Computed values

Compound, Symmetry, System, Functional, Remark, Linear specific heat coefficient γ [mJ/(mol K²)]
CoPtZn2, Fm-3m, "(110) surface, 8.3 Å film", PBEsol+DMFT, -, 37.880
MoZrSi, #62, -, PBEsol+DMFT, -, 3.951
MgZrRhIn, F-43m, "(110) surface, 4.6 Å film", PBEsol+DMFT, -, 12.104
ZrNb3Ti2Ge4, Amm2, -, PBEsol+DMFT, -, 9.59
AlVCo, #107, fixed CoFeAl cell, PBEsol+DMFT, -, 9.462
MnFeCaP2, #119, -, PBEsol+DMFT, -, 15.680
Pd3Sb2, Ibam, -, PBEsol+DMFT, -, 4.640
Al3CoRu4, #123, -, PBEsol+DMFT, not the ground state, 46.304
Pd2NiCo, #187, -, PBEsol+DMFT, -, 114.20
PdCuAsO, P4/nmm, "(100) surface, 3.9 Å film", PBEsol+DMFT, -, 3.388
Co2RhSc3, #123, "(101) facet, film thickness 5.9 Å", PBEsol+DMFT, -, 18.132
AlTi2HfC4, #47, -, PBEsol+DMFT, -, 6.696
CrBa2O4, #139, -, PBEsol+DMFT, -, 87.99
Ti2CaO4, #63, +4.5% shear deformation between [100] and [001], PBEsol+DMFT, -, 10.927
GaZn8Ni6, #148, "(0001) facet, film thickness 9.7 Å", PBEsol+DMFT, -, 27.45
Sn2Pd8Pt, -, "film with its surfaces parallel to the (001) planes, film thickness ~12 Å, plane indexed on the ordered lattice, Au replacing the outermost Pd atoms", PBEsol+DMFT, -, 11.13